Computed values

| Formula | Space group | Method | Result |
|---|---|---|---|
| CdGeYb | P6̄2m | PBEsol, at 300 K with vibrations | PBEsol volume at 300 K including vibrational effects 21.84 Å3/atom |
| O₃Pu | Pm3̄m | r2SCAN | ρ 7.08 g/cm^3; cohesive energy 5.40 eV/atom; density of states at the Fermi energy 0.597 per eV per atom |
| Au2Al | Pnma | r2SCAN | solar-weighted absorptance of a planar surface 31 %; plasmonic figure of merit −ε′/ε″ at 300 nm 0.71; reflectance at 300 nm 55 %; luminous transmittance in daylight (10 nm film) 17 % |
| N₂ThZn | Pna2₁ | r2SCAN | ρ 8.59 g/cm^3; ΔE vs. competing phases 146 meV per atom; cohesive energy 5.23 eV/atom |